First-principles data

| Compound | Symmetry | Functional | Work function [eV] |
|---|---|---|---|
| Ta2Nb2C3(001) | C2/m, #12 | DFT (r2SCAN) | 3.43 |